C16H10AuN6NaS6 in P21/c by r²SCAN+rVV10 => me* at 10° from a 4.4 m₀, electron effective mass along a direction 10° from the reciprocal axis c* 21 m₀, b-axis electron effective mass 23 m₀
La2 N2 Te1 in C2/c by r²SCAN => electron effective mass along the c axis 0.36 m₀, b-axis electron effective mass 0.51 m₀, conduction-band effective mass along the bc-plane normal 0.82 m₀
GeSi2As3 in C2/m by r²SCAN+rVV10 => electron effective mass along a direction 15° from the reciprocal axis c* 0.22 m₀, me* at 15° from a 0.46 m₀, b-axis electron effective mass 0.61 m₀
C2 Fe2 O7 in C2/c by r²SCAN+U+rVV10 => me* along a 9.5 m₀, b-axis electron effective mass 25 m₀